Calculated properties

1. monoclinic Nb2 O15 P4 (#4): r2SCAN frequency of the most intense Raman mode 999 cm^-1, percentage of the total Raman spectral area in the strongest line 18, scattering efficiency of the most intense Raman band 99 ×10⁻⁹ per cm per sr, Raman scattering efficiency integrated over the whole spectrum 540 ×10⁻⁹ per cm per sr, directionally averaged high-frequency permittivity 2.84
2. beta-strontium orthosilicate (#14): r2SCAN frequency of the most intense Raman mode 837 cm^-1, percentage of the total Raman spectral area in the strongest line 26, scattering efficiency of the most intense Raman band 29 ×10⁻⁹ per cm per sr, Raman scattering efficiency integrated over the whole spectrum 110 ×10⁻⁹ per cm per sr, directionally averaged high-frequency permittivity 3.07
3. orthorhombic-I zirconium oxide: r2SCAN frequency of the most intense Raman mode 335 cm^-1, percentage of the total Raman spectral area in the strongest line 15, scattering efficiency of the most intense Raman band 150 ×10⁻⁹ per cm per sr, Raman scattering efficiency integrated over the whole spectrum 960 ×10⁻⁹ per cm per sr, directionally averaged high-frequency permittivity 5.08 [experiment: ZrO2 (phase not stated): electronic permittivity = 4.8 (from refractive index squared)]
4. rhombohedral neodymium gallium borate (#155): r2SCAN frequency of the most intense Raman mode 381 cm^-1, directionally averaged high-frequency permittivity 3.37
5. cubic Ni2 Zr1 (#227): r2SCAN frequency of the most intense Raman mode 162 cm^-1
6. rhombohedral Ho1 O2 Rb1 (#166): r2SCAN frequency of the most intense Raman mode 367 cm^-1, directionally averaged high-frequency permittivity 3.46
7. α-sodium thioantimonate: r2SCAN frequency of the most intense Raman mode 363 cm^-1, percentage of the total Raman spectral area in the strongest line 58, scattering efficiency of the most intense Raman band 2100 ×10⁻⁹ per cm per sr, Raman scattering efficiency integrated over the whole spectrum 3700 ×10⁻⁹ per cm per sr, directionally averaged high-frequency permittivity 4.28
8. alpha-silver aluminum oxide: r2SCAN frequency of the most intense Raman mode 712 cm^-1, percentage of the total Raman spectral area in the strongest line 95, scattering efficiency of the most intense Raman band 530 ×10⁻⁹ per cm per sr, Raman scattering efficiency integrated over the whole spectrum 560 ×10⁻⁹ per cm per sr, directionally averaged high-frequency permittivity 5.31
9. monoclinic Cu2SiS3 (#9): r2SCAN frequency of the most intense Raman mode 351 cm^-1, percentage of the total Raman spectral area in the strongest line 22, scattering efficiency of the most intense Raman band 2900 ×10⁻⁹ per cm per sr, Raman scattering efficiency integrated over the whole spectrum 13000 ×10⁻⁹ per cm per sr, directionally averaged high-frequency permittivity 7.89
10. AlB2-type niobium diboride: r2SCAN frequency of the most intense Raman mode 801 cm^-1
11. tetragonal Ag1 Ga1 Ge1 O4 (#82): r2SCAN frequency of the most intense Raman mode 434 cm^-1, percentage of the total Raman spectral area in the strongest line 74, scattering efficiency of the most intense Raman band 340 ×10⁻⁹ per cm per sr, Raman scattering efficiency integrated over the whole spectrum 460 ×10⁻⁹ per cm per sr, directionally averaged high-frequency permittivity 3.36
12. hexagonal hafnium (#191): r2SCAN frequency of the most intense Raman mode 117 cm^-1
13. orthorhombic sodium trithiophosphate (#36): r2SCAN frequency of the most intense Raman mode 468 cm^-1, percentage of the total Raman spectral area in the strongest line 27, scattering efficiency of the most intense Raman band 160 ×10⁻⁹ per cm per sr, Raman scattering efficiency integrated over the whole spectrum 590 ×10⁻⁹ per cm per sr, directionally averaged high-frequency permittivity 3.30
14. RbMgAsO4·6H2O (Pmn21): r2SCAN+rVV10 and r2SCAN frequency of the most intense Raman mode 3295 cm^-1, percentage of the total Raman spectral area in the strongest line 21, scattering efficiency of the most intense Raman band 70 ×10⁻⁹ per cm per sr, Raman scattering efficiency integrated over the whole spectrum 330 ×10⁻⁹ per cm per sr, directionally averaged high-frequency permittivity 2.33
15. AsP2O7 (P1): r2SCAN frequency of the most intense Raman mode 1305 cm^-1, percentage of the total Raman spectral area in the strongest line 11, scattering efficiency of the most intense Raman band 120 ×10⁻⁹ per cm per sr, Raman scattering efficiency integrated over the whole spectrum 1100 ×10⁻⁹ per cm per sr, directionally averaged high-frequency permittivity 2.99
16. Sr4OI6 (P63mc): r2SCAN+rVV10 and r2SCAN frequency of the most intense Raman mode 68 cm^-1, percentage of the total Raman spectral area in the strongest line 18, scattering efficiency of the most intense Raman band 25 ×10⁻⁹ per cm per sr, Raman scattering efficiency integrated over the whole spectrum 140 ×10⁻⁹ per cm per sr, directionally averaged high-frequency permittivity 3.92
17. KAg2PS4 (I-42m): r2SCAN frequency of the most intense Raman mode 414 cm^-1, percentage of the total Raman spectral area in the strongest line 39, scattering efficiency of the most intense Raman band 1400 ×10⁻⁹ per cm per sr, Raman scattering efficiency integrated over the whole spectrum 3500 ×10⁻⁹ per cm per sr, directionally averaged high-frequency permittivity 5.35
18. orthorhombic Ca1 Si1 Sr1 (#62): r2SCAN frequency of the most intense Raman mode 229 cm^-1, percentage of the total Raman spectral area in the strongest line 44, scattering efficiency of the most intense Raman band 5300 ×10⁻⁹ per cm per sr, Raman scattering efficiency integrated over the whole spectrum 12000 ×10⁻⁹ per cm per sr, directionally averaged high-frequency permittivity 12.16
19. tetragonal Cu2 S4 Zn1 Zr1 (#121): r2SCAN frequency of the most intense Raman mode 362 cm^-1, percentage of the total Raman spectral area in the strongest line 42, scattering efficiency of the most intense Raman band 3300 ×10⁻⁹ per cm per sr, Raman scattering efficiency integrated over the whole spectrum 7700 ×10⁻⁹ per cm per sr, directionally averaged high-frequency permittivity 8.14
20. tetragonal Be2 Cu1 Ga1 S4 (#121): r2SCAN frequency of the most intense Raman mode 366 cm^-1, percentage of the total Raman spectral area in the strongest line 40, scattering efficiency of the most intense Raman band 860 ×10⁻⁹ per cm per sr, Raman scattering efficiency integrated over the whole spectrum 2100 ×10⁻⁹ per cm per sr, directionally averaged high-frequency permittivity 5.99
21. Ge3F8 (P21/c): r2SCAN+rVV10 and r2SCAN frequency of the most intense Raman mode 626 cm^-1, percentage of the total Raman spectral area in the strongest line 22, scattering efficiency of the most intense Raman band 65 ×10⁻⁹ per cm per sr, Raman scattering efficiency integrated over the whole spectrum 300 ×10⁻⁹ per cm per sr, directionally averaged high-frequency permittivity 2.75
22. monoclinic Al1 O4 W1 (#12): r2SCAN+U and r2SCAN frequency of the most intense Raman mode 256 cm^-1, percentage of the total Raman spectral area in the strongest line 29, scattering efficiency of the most intense Raman band 640 ×10⁻⁹ per cm per sr, Raman scattering efficiency integrated over the whole spectrum 2200 ×10⁻⁹ per cm per sr, directionally averaged high-frequency permittivity 5.32
23. BaAg2HfSe4 (I222): r2SCAN+rVV10 and r2SCAN frequency of the most intense Raman mode 216 cm^-1, percentage of the total Raman spectral area in the strongest line 31, scattering efficiency of the most intense Raman band 2600 ×10⁻⁹ per cm per sr, Raman scattering efficiency integrated over the whole spectrum 8300 ×10⁻⁹ per cm per sr, directionally averaged high-frequency permittivity 6.83
24. hexagonal Ag1 Au1 S4 Y2 (#187): r2SCAN+rVV10 and r2SCAN frequency of the most intense Raman mode 201 cm^-1, percentage of the total Raman spectral area in the strongest line 71, scattering efficiency of the most intense Raman band 590 ×10⁻⁹ per cm per sr, Raman scattering efficiency integrated over the whole spectrum 830 ×10⁻⁹ per cm per sr, directionally averaged high-frequency permittivity 5.42